When YZrIrO6 in P21/c is calculated with HSE06 hybrid DFT, the total magnetic moment per atom is 0.00 μ_B/atom.
We ran r2SCAN, with independent particles on Sc2NbC2N in P-3m1 and found that its thin-film extinction coefficient (k) at λ = 248 nm is 2.02 and its film n at 248 nm is 2.84.